Simulation summary

## Hf<sub>3</sub>Cr<sub>2</sub>Mn<sub>7</sub> [R-3m, no. 166]
DFT (r2SCAN) results
magnetic moment per atom: 0.00 μ_B/atom

## PbSi<sub>2</sub>O<sub>6</sub> [P4<sub>2</sub>/mnm, no. 136]
r²SCAN+rVV10 results
magnetic moment per atom: 0.00 μ_B/atom

## Mn<sub>2</sub>MoO<sub>6</sub> [P-1, no. 2]
r²SCAN+U results
magnetic moment per atom: 0.17 μ_B/atom

## NiCN<sub>2</sub> (nickel carbodiimide) [Cmcm, no. 63]
r²SCAN-L results
magnetic moment per atom: 0.00 μ_B/atom

## Mg<sub>3</sub>VNi<sub>2</sub> [Fd-3m, no. 227]
DFT (r2SCAN) results
magnetic moment per atom: 0.00 μ_B/atom

## Ca<sub>2</sub>MgZnAs<sub>2</sub>Se [R3m, no. 160]
DFT (r2SCAN) results
magnetic moment per atom: 0.00 μ_B/atom

## NaPtF<sub>6</sub> [P312, no. 149]
DFT (r2SCAN) results
magnetic moment per atom: 0.00 μ_B/atom

## Co<sub>3</sub>B<sub>2</sub> [P2<sub>1</sub>/c, no. 14]
DFT (r2SCAN) results
remark: the magnetic order is undecided
magnetic moment per atom: 0.39 μ_B/atom